Computed values

Formula; Symmetry; System; Functional; Result; expt.
cubic TeZn; F-43m; -; GGA-PBEsol; calculated smallest direct gap 1.259 eV; band gap 2.3 eV (bulk)
rhombohedral K2O8PbSe2; R-3m; -; TPSSh; calculated smallest direct gap 5.294 eV; -
monoclinic Cd6S2SeTe3; Cm; +2% (001) biaxial strain; GW (G₀W₀@r2SCAN); calculated smallest direct gap 1.233 eV; -
BeCd3Te4; I-42m; +2.25% shear strain between [100] and [001]; LC-ωPBE; calculated smallest direct gap 6.333 eV; -
tetragonal CaO6SrZr2; P4/mmm; -; DD-PBE0; "calculated smallest direct gap 5.360 eV; median energy of the optical transitions 10.24 eV"; -
tetragonal Ge3O8Sn5; P4mm; -; vdW-DF-cx; calculated smallest direct gap 1.341 eV; -
tetragonal MgO6SiY2; I4/m; in the unit cell of MgLa2SiO6; GGA-PBEsol; calculated smallest direct gap 3.631 eV; -
AgAlSeTe; I212121; -; DD-r2SCANH; calculated smallest direct gap 2.421 eV; -